Computed values

## SrSn2N2 (space group No. 166)
r2SCAN+D3(BJ) results
unit cell volume (hexagonal axes, Z = 3): 289.6 Å³

## SnGeSe4 (space group I-4)
PBEsol results
unit cell volume: 341.6 Å³
number of formula units Z: 2

## HfTiZr6Pd4 (space group I4mm)
PET-OMat-S (machine-learned potential) results
unit cell volume (24 atoms): 471.0 Å³

## RbBaSb (space group No. 194)
r2SCAN results
unit cell volume: 250.3 Å³
number of atoms in the cell: 6

## MgZrTiO5 (space group Amm2)
MACE-MPA-0+D3(BJ) (machine-learned potential) results
unit cell volume (Z = 4): 405.2 Å³
volume per atom: 12.66 Å³

## Ge3As2Sb (space group No. 12)
PET-OMat-S+D3(BJ) (machine-learned potential) results
unit cell volume (24 atoms): 582.9 Å³

## β-Zn2V2O7 (space group No. 12)
r2SCAN results
unit cell volume: 266.6 Å³
number of atoms in the cell: 22
volume per atom: 12.12 Å³

## Pd2Pt2Ge (space group No. 6)
MACE-MPA-0 (machine-learned potential) results
unit cell volume: 81.73 Å³
number of atoms in the cell: 5
volume per atom: 16.35 Å³

## InAlAs2 (space group No. 156)
PET-OMat-S (machine-learned potential) results
unit cell volume: 211.7 Å³
number of formula units Z: 2

## rhombohedral CdTiO3
BLYP results
unit cell volume (hexagonal axes): 377.9 Å³
number of atoms in the cell: 30

## tetragonal Mn2B (space group No. 140)
r2SCAN results
unit cell volume (12 atoms): 109.9 Å³

## BaTi9C6O6 (space group No. 12)
r2SCAN results
unit cell volume: 535.0 Å³
number of atoms in the cell: 44
volume per atom: 12.16 Å³

## GdPt2HgIn6 (space group I4/mmm)
r2SCAN results
unit cell volume: 456.4 Å³
number of formula units Z: 2
volume per atom: 22.82 Å³

## Nb2TiRe (space group P2/m)
PBE results
unit cell volume: 66.78 Å³
number of formula units Z: 1

## SrCaLa2Ag2Te6 (space group No. 6)
PBEsol results
unit cell volume (12 atoms): 375.0 Å³

## TlAlF4 (space group P4/mmm)
SevenNet-l3i5 (machine-learned potential) results
unit cell volume: 88.67 Å³
number of formula units Z: 1

## Cs2Mg2S3 (space group No. 12)
r2SCAN+rVV10 results
unit cell volume (28 atoms): 875.8 Å³

## Al8SnO14 (space group No. 12)
r2SCAN results
unit cell volume: 918.2 Å³
number of atoms in the cell: 92

## Ga4AlIn3As4Sb4 (space group No. 8)
PET-OMAD-S (machine-learned potential) results
unit cell volume: 901.8 Å³
number of formula units Z: 2

## In7GaGe7O24(CO4) (space group No. 1)
r2SCAN results
unit cell volume (Z = 1): 544.7 Å³

## Ti4Ta4SiGe3 (space group No. 38)
HSE06 results
unit cell volume: 403.4 Å³
number of formula units Z: 2

## Ti3NbCo2 (space group No. 123)
r2SCAN-L results
unit cell volume (Z = 1): 86.85 Å³

## TiNbCl6 (space group No. 225)
LAK results
unit cell volume (32 atoms): 917.7 Å³

## La3Fe2O3P2 (space group I4/mmm)
PBEsol results
unit cell volume (20 atoms): 294.1 Å³